First-principles data

Formula  Symmetry  Case  Method  Remark  net spin moment [μB/atom]  observed
BaAg₂O₂  No. 141  -  r2SCAN  -  0.00  -
HfCr3C2N2  R-3m  -  PBEsol+SOC  not the ground state  0.72  -
ZnNi₂ZrO₅  No. 7  -  r²SCAN+U  -  0.00  -
Y₂ScVO₆  No. 146  -  r²SCAN+U  -  0.00  -
Fe7Pd6  Pbam  -  r2SCAN  -  1.71  -
Sr₂NiSi  No. 63  -  r2SCAN  -  0.00  -
Ba₂SrRuSe₆  No. 148  -  r2SCAN  -  0.37  -
PtNi6Cu  P4/mmm  -  HSE12  -  0.77  -
LiAgMnI₄  No. 82  -  r²SCAN+U+rVV10  -  0.71  -
Sr₃Fe₂RuO₉  No. 164  -  r2SCAN  -  0.00  -
RbCoO₆Br  No. 149  -  PBEsol  -  0.11  -
BaSr₃In₈Ge₁₅  No. 146  -  r2SCAN  -  0.00  -
LaMnSiN  P4/nmm  spins ferromagnetic  HSE12  -  0.78  -
Zr₃ScFeCo₃  No. 15  -  r2SCAN  -  0.32  -
Ti₃VO₆  No. 9  -  r2SCAN  -  0.00  -
ScNb₄Fe₅  No. 123  +2.4% [100] uniaxial strain  vdW-DF2  -  0.29  -
NbCo₂Zn  No. 225  (001) biaxial strain, ε = -1.2%  r2SCAN  -  0.26  -
Zr₃MnPd₁₂  No. 123  -  r2SCAN  -  0.00  -
UAu₂  No. 65  (001) biaxial strain, ε = +3%  PBEsol  -  0.00  -
CsVSe₂  No. 15  (001)-oriented surface, film 8.0 angstroms in thickness  HSE06  -  0.50  -
CaZn₄Se₅  No. 198  -  r²SCAN+rVV10  -  0.00  -
ScGeSbTe₄  No. 11  -  r2SCAN  -  0.00  -
Pu₂Mo₃Si₄  No. 14  -  r2SCAN  -  1.06  -
PbMn2STe2  Imm2  -  PBEsol  not the ground state  1.64  -
BeAl₃As₃S  No. 31  -  HSEsol  -  0.00  -
SrEu₂I₆  No. 162  -  r²SCAN+rVV10  -  1.56  -
MgZn2Te3  Cmc21  -  r2SCAN  -  0.00  -
Zr₆Ru₇Ga₁₇  No. 225  -  r2SCAN  -  0.00  -
Co₄SbAs₃  No. 6  -  r2SCAN  -  0.01  -
L10 CoNi  No. 123  1/1 SL  HSE06  -  1.28  CoNi (Fm-3m): saturation moment per atom 1.2 μB (extrapolated to 0 K and infinite field, magnetic induction)
ScRu₃Au  No. 7  -  r2SCAN  -  0.00  -
La₄FeSb₂S₁₀  No. 57  -  r²SCAN+rVV10  in its own antiferromagnetic order  0.00  -